Na2Y2PaS6 (C2/m) by r2SCAN+rVV10 => magnetic moment 0.09 μB/atom
CaZnBr4 (Pnma) by r2SCAN+rVV10 => magnetic moment 0.00 μB/atom
Na2AgNiF6 (P21/c) by r2SCAN+U => magnetic moment 0.10 μB/atom
lanthanum tin oxide La₅Sn₂O₁₂ (C2/m) by r2SCAN => magnetic moment 0.05 μB/atom
CuFe₃P₄O₁₆ (Pm) by r2SCAN+U => magnetic moment 0.00 μB/atom
PbB₂O₃F₂ (P31m) by rev-vdW-DF2 => magnetic moment 0.00 μB/atom
Co-Pt-Cu-Al compound Co₂Pt₄CuAl (Cm), (010) face, 4.1-Å-thick slab by PBEsol => magnetic moment 0.58 μB/atom
OsAsP (P2/m) by r2SCAN => magnetic moment 0.00 μB/atom
calcium iron copper oxide Ca₃FeCu₂O₆ (C2/m) by PBEsol+SOC => magnetic moment 0.28 μB/atom
calcium cobalt chloride CaCo₂Cl₆ (C2/m) by r2SCAN+U+rVV10 => magnetic moment 0.00 μB/atom
rhodium tungsten oxide Rh₂WO₆ (Pbcn) by r2SCANh => magnetic moment 0.00 μB/atom
potassium iron oxide KFeO₃ (R3) by HSE06 => magnetic moment 0.00 μB/atom
L12 GaFe₃, under biaxial strain of -2% in the (001) plane by r2SCAN => magnetic moment 1.82 μB/atom
AlSr₃O₄F (I4/mcm) by r2SCAN+rVV10 => magnetic moment 0.00 μB/atom
copper nickel oxide CuNi₉O₁₀ (P1̄) by r2SCAN+U => magnetic moment 0.05 μB/atom
V4ZnAl (P4/mmm) by r2SCAN => magnetic moment 0.00 μB/atom
Cu5AgBe4 (P4mm) by r2SCAN => magnetic moment 0.00 μB/atom
Zn₆Ba₅Li₅K₆RbGeF₃₆ (Cm) by r2SCAN => magnetic moment 0.00 μB/atom
γ-GeSi₂N₄ by r2SCAN => magnetic moment 0.00 μB/atom
L12 Ni₃Mn, under biaxial strain of -0.8% in the (001) plane by HSE12s => magnetic moment 1.68 μB/atom [experimental value: unstrained Ni3Mn (Cu3Au(L1_2) type, ordered, Pm-3m): saturation moment per atom = 1.1 μB (extrapolated to 0 K, highest reported value)]
iron ruthenium silicide Fe₃Ru₄Si (I4/mmm) by HISS => magnetic moment 0.00 μB/atom
Ca2Cu(PO4)2 (P-1) by r2SCAN+U => magnetic moment 0.08 μB/atom
Cs2KCrBrCl5 (I4mm) by r2SCAN => magnetic moment 0.30 μB/atom
Y₈SiBi₅ (I4̄) by r2SCAN+rVV10 => magnetic moment 0.34 μB/atom
Sr2CdNpO6 (P21/c) by r2SCAN => magnetic moment 0.00 μB/atom
Nb₂V₂S₅Se₃ (Pm) by rev-vdW-DF2 => magnetic moment 0.14 μB/atom
YFeB (P4/nmm) by PBEsol => magnetic moment 0.25 μB/atom
rubidium indium neptunium bromide RbIn₂NpBr₆ (R3) by r2SCAN+U => magnetic moment 0.40 μB/atom
CrZrN2 (C2/m), spins parallel by BLYP => magnetic moment 0.60 μB/atom
NiCeAsO (P4/nmm) by r2SCAN => magnetic moment 0.00 μB/atom
tantalum niobium oxide Ta₆Nb₄O₇ (P4/mmm) by r2SCAN => magnetic moment 0.00 μB/atom
Pt-Hg compound PtHg (P4/mmm) by r2SCAN => magnetic moment 0.00 μB/atom